Calculated properties

Pt3Ga2Ge (P2_1/m); r²SCAN; σ_abs/V for a small spherical nanoparticle in water at λ = 400–700 nm 14 μm²/μm³; σ_abs/V for a small spherical nanoparticle in water at λ = 700–1350 nm 4.7 μm²/μm³
Pt3Bi2Te2 (C2/m); r²SCAN; σ_abs/V for a small spherical nanoparticle in water at λ = 400–700 nm 17 μm²/μm³; σ_abs/V for a small spherical nanoparticle in water at λ = 700–1350 nm 4.0 μm²/μm³
ThPa2O6 (P-3m1); r²SCAN; σ_abs/V for a small spherical nanoparticle in water at λ = 400–700 nm 6.0 μm²/μm³; σ_abs/V for a small spherical nanoparticle in water at λ = 700–1350 nm 19 μm²/μm³
Co2GaAl (Fm-3m); r²SCAN; σ_abs/V for a small spherical nanoparticle in water at λ = 400–700 nm 19 μm²/μm³; σ_abs/V for a small spherical nanoparticle in water at λ = 700–1350 nm 5.7 μm²/μm³
Ti2TaPd8 (C2/m); r²SCAN; σ_abs/V for a small spherical nanoparticle in water at λ = 400–700 nm 8.9 μm²/μm³; σ_abs/V for a small spherical nanoparticle in water at λ = 700–1350 nm 4.2 μm²/μm³
Hf2MnSi2 (P4/mbm); r²SCAN; σ_abs/V for a small spherical nanoparticle in water at λ = 400–700 nm 14 μm²/μm³; σ_abs/V for a small spherical nanoparticle in water at λ = 700–1350 nm 4.7 μm²/μm³
Rh3Al5 (Cmmm); r²SCAN; σ_abs/V for a small spherical nanoparticle in water at λ = 400–700 nm 15 μm²/μm³; σ_abs/V for a small spherical nanoparticle in water at λ = 700–1350 nm 7.6 μm²/μm³
BaAgInSn2 (I-4m2); r²SCAN; σ_abs/V for a small spherical nanoparticle in water at λ = 400–700 nm 13 μm²/μm³; σ_abs/V for a small spherical nanoparticle in water at λ = 700–1350 nm 5.8 μm²/μm³
SrIrAs (P2_13); r²SCAN; σ_abs/V for a small spherical nanoparticle in water at λ = 400–700 nm 16 μm²/μm³; σ_abs/V for a small spherical nanoparticle in water at λ = 700–1350 nm 6.7 μm²/μm³
Cu5Ag2 (C2/m); r²SCAN; σ_abs/V for a small spherical nanoparticle in water at λ = 400–700 nm 30 μm²/μm³; σ_abs/V for a small spherical nanoparticle in water at λ = 700–1350 nm 1.0 μm²/μm³
HfZr2Ni4P4 (Pm); r²SCAN; σ_abs/V for a small spherical nanoparticle in water at λ = 400–700 nm 13 μm²/μm³; σ_abs/V for a small spherical nanoparticle in water at λ = 700–1350 nm 4.1 μm²/μm³
ErPtAs (P6_3/mmc); r²SCAN; σ_abs/V for a small spherical nanoparticle in water at λ = 400–700 nm 16 μm²/μm³; σ_abs/V for a small spherical nanoparticle in water at λ = 700–1350 nm 6.0 μm²/μm³
HfTi4Ru (C2/m); r²SCAN; σ_abs/V for a small spherical nanoparticle in water at λ = 400–700 nm 11 μm²/μm³; σ_abs/V for a small spherical nanoparticle in water at λ = 700–1350 nm 4.3 μm²/μm³
Ba2Pd4CuSn3 (P-4m2); r²SCAN; σ_abs/V for a small spherical nanoparticle in water at λ = 400–700 nm 30 μm²/μm³; σ_abs/V for a small spherical nanoparticle in water at λ = 700–1350 nm 7.0 μm²/μm³
Hf2CBi2 (R-3m); r2SCAN+rVV10; σ_abs/V for a small spherical nanoparticle in water at λ = 400–700 nm 14 μm²/μm³; σ_abs/V for a small spherical nanoparticle in water at λ = 700–1350 nm 4.9 μm²/μm³
Hf2MoAg (P4/mmm); r²SCAN; σ_abs/V for a small spherical nanoparticle in water at λ = 400–700 nm 13 μm²/μm³; σ_abs/V for a small spherical nanoparticle in water at λ = 700–1350 nm 6.6 μm²/μm³
Pd4AuAl (Cmmm); r²SCAN; σ_abs/V for a small spherical nanoparticle in water at λ = 400–700 nm 19 μm²/μm³; σ_abs/V for a small spherical nanoparticle in water at λ = 700–1350 nm 4.8 μm²/μm³
YCu2GaAl (P4/nmm); r²SCAN; σ_abs/V for a small spherical nanoparticle in water at λ = 400–700 nm 25 μm²/μm³; σ_abs/V for a small spherical nanoparticle in water at λ = 700–1350 nm 4.3 μm²/μm³
ScZrS3 (P2_1/m); r²SCAN; σ_abs/V for a small spherical nanoparticle in water at λ = 400–700 nm 6.1 μm²/μm³; σ_abs/V for a small spherical nanoparticle in water at λ = 700–1350 nm 13 μm²/μm³
MgNiRh4Ga2 (P4/mmm); r²SCAN; σ_abs/V for a small spherical nanoparticle in water at λ = 400–700 nm 15 μm²/μm³; σ_abs/V for a small spherical nanoparticle in water at λ = 700–1350 nm 4.1 μm²/μm³
Mg5PdAu6 (Immm); r²SCAN; σ_abs/V for a small spherical nanoparticle in water at λ = 400–700 nm 16 μm²/μm³; σ_abs/V for a small spherical nanoparticle in water at λ = 700–1350 nm 2.4 μm²/μm³
AgPSe (Pnma); r²SCAN; σ_abs/V for a small spherical nanoparticle in water at λ = 400–700 nm 7.2 μm²/μm³; σ_abs/V for a small spherical nanoparticle in water at λ = 700–1350 nm 1.9 μm²/μm³
SrZn2 (Imma); r²SCAN; σ_abs/V for a small spherical nanoparticle in water at λ = 400–700 nm 21 μm²/μm³; σ_abs/V for a small spherical nanoparticle in water at λ = 700–1350 nm 6.3 μm²/μm³
LaPtZn2Si (Imm2); r²SCAN; σ_abs/V for a small spherical nanoparticle in water at λ = 400–700 nm 22 μm²/μm³; σ_abs/V for a small spherical nanoparticle in water at λ = 700–1350 nm 5.6 μm²/μm³
Hf4CuGa (P4/mcc); r²SCAN; σ_abs/V for a small spherical nanoparticle in water at λ = 400–700 nm 20 μm²/μm³; σ_abs/V for a small spherical nanoparticle in water at λ = 700–1350 nm 5.9 μm²/μm³
Cu2SbSe4 (P-42m); r²SCAN; σ_abs/V for a small spherical nanoparticle in water at λ = 400–700 nm 12 μm²/μm³; σ_abs/V for a small spherical nanoparticle in water at λ = 700–1350 nm 13 μm²/μm³
NiPtGe2 (Pmc2_1); r²SCAN; σ_abs/V for a small spherical nanoparticle in water at λ = 400–700 nm 13 μm²/μm³; σ_abs/V for a small spherical nanoparticle in water at λ = 700–1350 nm 5.3 μm²/μm³
La2RhPd3As4 (P-4m2); r²SCAN; σ_abs/V for a small spherical nanoparticle in water at λ = 400–700 nm 18 μm²/μm³; σ_abs/V for a small spherical nanoparticle in water at λ = 700–1350 nm 7.6 μm²/μm³
CaY4Pd15 (P4/mmm); r²SCAN; σ_abs/V for a small spherical nanoparticle in water at λ = 400–700 nm 9.3 μm²/μm³; σ_abs/V for a small spherical nanoparticle in water at λ = 700–1350 nm 6.6 μm²/μm³
Ti3AlN (C2/m); r²SCAN; σ_abs/V for a small spherical nanoparticle in water at λ = 400–700 nm 15 μm²/μm³; σ_abs/V for a small spherical nanoparticle in water at λ = 700–1350 nm 5.1 μm²/μm³
Hf4AuGaN2 (P-6m2); r²SCAN; σ_abs/V for a small spherical nanoparticle in water at λ = 400–700 nm 16 μm²/μm³; σ_abs/V for a small spherical nanoparticle in water at λ = 700–1350 nm 4.4 μm²/μm³
Y3Ni4Ga4 (I-43m); r²SCAN; σ_abs/V for a small spherical nanoparticle in water at λ = 400–700 nm 16 μm²/μm³; σ_abs/V for a small spherical nanoparticle in water at λ = 700–1350 nm 5.2 μm²/μm³